## HfZr5GaSb2 [Amm2]
HSE06 hybrid DFT results
unit cell volume (Z = 2): 390.3 Å³
volume per atom: 21.68 Å³

## TiWInC [P-6m2]
r2SCAN meta-GGA results
conventional cell volume (Z = 2): 116.7 Å³

## SnPb2Si13 [P-42m]
GGA-PBEsol results
volume of the conventional unit cell: 364.4 Å³
number of formula units Z: 1
volume per atom: 22.78 Å³

## Li2MgSb [P63/mmc]
PW91 results
cell volume V: 182.8 Å³
number of formula units Z: 2